First-principles data

r²SCAN run on HfMn4Sn in F-43m finished: unit-cell volume (Z = 4) = 379.4 Å³, volume per atom = 15.81 Å³
PBE run on hexagonal Ga₂AlN₃ (gallium aluminum nitride) in P6₃mc finished: unit-cell volume = 136.6 Å³, number of formula units Z = 2, volume per atom = 11.39 Å³
r²SCAN run on Ca3GaGe2 in Pnma finished: unit-cell volume (Z = 4) = 614.2 Å³, volume per atom = 25.59 Å³
PBEsol0 run on AgBr3 in R-3m finished: unit-cell volume (hexagonal axes, 12 atoms) = 365.4 Å³
r²SCAN+rVV10 run on monoclinic BaAsSe₃ in P2₁/c finished: unit-cell volume (20 atoms) = 601.2 Å³, volume per atom = 30.06 Å³
PBE run on tetragonal CuO (copper(II) oxide) in P4₂/mmc finished: unit-cell volume (Z = 2) = 44.72 Å³
PET-OMAD-S (machine-learned potential) run on orthorhombic SnSi₄Ge₃C₂ in Imm2 finished: unit-cell volume = 344.0 Å³, number of atoms in the cell = 20
HISS+SOC run on YRu2GeSi in Fmm2 finished: unit-cell volume = 335.2 Å³, number of atoms in the cell = 20